r²SCAN run on LaMgSi (P4/nmm, no. 129) finished: single-crystal elastic constant C11 = 125 GPa, single-crystal elastic constant C12 = 29.2 GPa, single-crystal elastic constant C13 = 36.7 GPa, single-crystal elastic constant C33 = 105 GPa, single-crystal elastic constant C44 = 41.2 GPa, single-crystal elastic constant C66 = 56.8 GPa
r2SCAN+U run on CuCo11O16 (P2/m, no. 10) finished: single-crystal elastic constant C44 = 109 GPa, single-crystal elastic constant C55 = 110 GPa, single-crystal elastic constant C66 = 58.9 GPa, single-crystal elastic constant C15 = 1.0 GPa, single-crystal elastic constant C25 = -1.9 GPa, single-crystal elastic constant C35 = 3.9 GPa